cubic Ni7Ge (No. 225) was studied in r²SCAN, where its magnetic moment per formula unit equals 3.76 μB.

Within GGA-PBEsol, A-site-ordered perovskite Ru4Cu3CaO12 is found to have a magnetic moment per formula unit of 0.00 μB.

orthorhombic W3Ti5B4N4 (No. 38) was studied in r²SCAN, where its magnetic moment equals 0.00 μB per formula unit.

cubic Cd26CuSe26I (No. 216) was studied in HSEsol, where its total spin moment per formula unit equals 0.00 μB.

Li3Mg2PuO6 (C2/m) was studied in r²SCAN, where its magnetic moment equals 0.00 μB per formula unit.

hexagonal Pd5Ca (No. 191) was studied in GGA-PBE, where its net moment per formula unit equals 0.00 μB.

Within r²SCAN, Ni3Si (I-4) is found to have a magnetic moment of 0.00 μB per formula unit.

Within r²SCAN, cubic MgLa3 (No. 221) is found to have a net magnetic moment per formula unit of 0.00 μB.